When MoMg₂O₄ (P4₁22) is calculated with HSE06, the calculated band gap Eg is 1.86 eV. When MoBiYO₆ (P-31c) is calculated with r²SCAN, the electron effective mass m* is 0.86 m₀. When Ga₃SiCN₃ (Pm) is calculated with HSE06, the calculated smallest direct band-gap energy Eg,dir is 3.85 eV and the calculated energy gap including spin-orbit interaction is 3.85 eV. When the Zrᵢ defect in reidite (ZrSiO₄) is calculated with r2SCAN with HSE06 band edges (remark: further charges may be stable), the (+4/+2) charge transition level above the VBM is 4.38 eV and the (+4/+2) charge transition level below the CBM is 1.60 eV. We ran HSE06 on Ta2CoP (Amm2) (remark: doubtful: it includes the strain energy of another functional's geometry) and found that its formation energy is -0.55 eV per atom. When C5H4BrClCuN (P21/c) is calculated with r2SCAN+rVV10, the K/G is 2.80, the longitudinal sound velocity is 2.95 km/s, the shear wave velocity is 1.45 km/s, the average sound velocity is 1.63 km/s, the θ_Debye is 207 K and the lower limit of lattice thermal conductivity is 0.60 W/(m K). We ran r²SCAN on Ir₁₂Ba₇B₁₂ (R-3m) and found that its Ba 5p orbital occupancy per atom is 6.0, its centre of gravity of the occupied Ba 5p states with respect to the Fermi energy is -13.72 eV, its Ir 5d orbital occupancy per atom is 8.0, its centre of gravity of the occupied Ir 5d states with respect to the Fermi energy is -3.37 eV, its B 2p orbital occupancy per atom is 2.6 and its centre of gravity of the occupied B 2p states with respect to the Fermi energy is -4.15 eV. We ran r²SCAN on Zn₂Au₂MgCa (P-3m1) and found that its calcium 3d density of states at the Fermi energy per eV per calcium atom is 0.42, its gold 5d density of states at the Fermi energy per eV per gold atom is 0.051 and its zinc 3d density of states at the Fermi energy per eV per zinc atom is 0.005. We ran r²SCAN on Cr2Ru2N (R-3m) and found that its nearest-neighbour bond length d(Cr–N) is 1.99 Å and its nearest-neighbour bond length d(Cr–Ru) is 2.59 Å. When WTa₃ (Cmmm) is calculated with r²SCAN, the R at λ = 450 nm is 48 %, the R at λ = 550 nm is 48 %, the R at λ = 633 nm is 49 % and the R at λ = 650 nm is 50 %. We ran r²SCAN on GaRuNb (P6₃/mmc) and found that its magnitude of the Ru quadrupole coupling constant is 40.7 MHz, its highest nuclear quadrupole resonance frequency of ruthenium is 12.2 MHz, its principal component of the electric field gradient at the gallium site is 3.11 ×10²¹ V/m², its ηQ(Ga) is 0.00, its magnitude of the Ga quadrupole coupling constant is 12.9 MHz and its highest nuclear quadrupole resonance frequency of gallium is 6.44 MHz. When BaAg4Sb2 (P42/mnm) is calculated with PET-OMAD-S (machine-learned potential), the C44 is 21.51 GPa and the Poisson's ratio (Voigt–Reuss–Hill average) is 0.381. In experiments on Fe3Si (Fm-3m), the saturation moment per atom is 1.27 μB (D0_3, 6.5 K, bulk, prepared at 800 C). We ran LAK on D03 Fe₃Si and found that its magnetization M is 1.91 μ_B/atom. We ran r2SCAN shifted to the HSE06 gap on Ag₅B₂F₁₂ (P-1) and found that its long-wavelength refractive index is 1.74, its ε∞ is 3.01, its real part of the complex refractive index at 589 nm is 2.12, its long-wavelength birefringence is 0.179, its birefringence value (Δn) at λ = 589 nm is 0.599 and its photon energy at which the direct absorption coefficient reaches 1 μm⁻¹ is 2.23 eV. When holes in Na2C2O4 (P21/c) is calculated with HSE06+SOC, the S (300 K, doping 1e+18 cm⁻³) is 804 uV/K, the S (300 K, doping 1e+19 cm⁻³) is 605 uV/K, the S (300 K, doping 1e+20 cm⁻³) is 407 uV/K and the S (300 K, doping 1e+21 cm⁻³) is 212 uV/K. When C₂₀H₈F₁₂N₂O₈Ru₂ (P-1) is calculated with r2SCAN+rVV10 shifted to the HSE06 gap, the calculated absorption edge offset above Eg is 0.61 eV, the photon energy at which the direct absorption coefficient reaches 10 μm⁻¹ is 2.37 eV, the direct contribution to the absorption coefficient at 589 nm is 0.085 per μm and the ideal solar cell efficiency for a 0.5 μm thick absorber with direct absorption only is 8.8 %. When CeLiCs₂Br₆ (Fm-3m) is calculated with r2SCAN+U, the electron effective mass m* is 42.00 m₀. When Pb₅CuSe₄O₁₂Cl₄ (C2/c) is calculated with HSE06, the calculated band gap Eg is 3.29 eV. When interstitial In in SrIn2S4 (Fddd) (in the growth that favours it most) is calculated with r2SCAN+rVV10 with HSE06 band edges (remark: further charges may be stable), the defect formation energy at mid-gap is 0.51 eV. When Sb(HF2)F4 (C2/m) is calculated with r2SCAN+rVV10, the formation energy is -2.24 eV per atom. We ran Boltzmann equation in PET-MAD, on a structure that the potential relaxed and DFT didn't on BiNiY (P6₃mc) (temperature: 300) and found that its phonon ⟨Γ/ω⟩ at room temperature (MLIP, BTE) is 1.02 %, its proportion of lattice thermal conductivity due to interband phonon tunnelling at room temperature (Boltzmann transport, machine-learned interatomic potential) is 5.97 %, its fraction of the scattering of heat-carrying phonons arising from four-phonon (4ph) processes at room temperature in a Boltzmann transport calculation with a machine learning interatomic potential (MLIP) is 5.2 % and its phonon MFP at 50% of cumulative κL at room temperature from the Boltzmann transport equation with an MLIP is 19.2 nm. We ran vdW-DF2 on Al₂₀V₂La (Fd-3m) and found that its formation energy is -0.22 eV per atom. When Sr₄NaF₁₀ (C2/m) is calculated with r²SCAN, the first-neighbor distance r(F–F) is 1.98 Å, the nearest-neighbour bond length d(Na–F) is 2.26 Å and the nearest-neighbour bond length d(Sr–F) is 2.49 Å. We ran PBEsol+SOC on Sn₂CuSr (Cmcm) and found that its plasma energy ħω_p along a is 5.1 eV, its ωp (E ∥ b) is 2.4 eV and its plasma energy along the c axis is 5.1 eV.